Calculated properties

Formula; Symmetry; System; Theory; Remark; Result
alpha-gallium mononitride; -; defect pair of a Li-for-Ga substitution and a Li-for-Ga substitution; HSE06; -; "metastable transition level above valence band (-2/-3) 1.41 eV; metastable transition level below conduction band (-2/-3) 1.79 eV"
monoclinic HfO2; P21/c; Al on Hf's site next to interstitial F; r2SCAN; Al_Hf–F_i can rearrange into a lower defect; metastable transition level above valence band (-1/-2) 1.12 eV
hafnium zirconate; Pc; defect pair of an O self-interstitial and an O self-interstitial, compositionally ordered alloy; r2SCAN; -; "metastable transition level above valence band (+3/+2) -0.15 eV; metastable transition level above valence band (+2/+1) 0.11 eV; metastable transition level above valence band (+1/0) 0.35 eV; metastable transition level above valence band (0/-1) 1.79 eV; metastable transition level above valence band (-1/-2) 0.99 eV; metastable transition level above valence band (-2/-3) 1.62 eV"
zincblende zinc monosulfide; F4̄3m; defect pair of H at an interstitial site and an Ag-for-Zn substitution; HSE06; -; "metastable transition level above valence band (-1/-2) 2.53 eV; metastable transition level below conduction band (-1/-2) 0.85 eV"